crystal, space group, theory, remark, total magnetic moment [μB per formula unit]
CdInGaGeN4, No. 7, r²SCANh, -, 0.00
Yb3Pt4 intermetallic, No. 148, r2SCAN, -, 1.5
Tl4CrBr6, P4/mnc, r²SCAN+U+rVV10, -, 0.00
GdAg2, I4/mmm, PBE, -, 0.00
ScFe2In intermetallic, No. 225, HSE06, another spin order may be lower, 5.31
RbGeVCl6, No. 149, HSE06, another spin order may be lower, 2.00
Ba2AuP (barium gold phosphide), No. 225, HSE06, -, 0.00
2H-AgNiO2, P63/mmc, AM05, -, 0.56
Na2Fe3As4 (sodium iron arsenide), No. 72, r2SCAN, the magnetic order is undecided, 3.40
Ba2Sr2BeO5 (barium strontium beryllium oxide), No. 63, r2SCAN, -, 0.00
PdCu3Au4 intermetallic, No. 123, r2SCAN, -, 0.00
Na2Be2O3, P21/c, r2SCAN, -, 0.00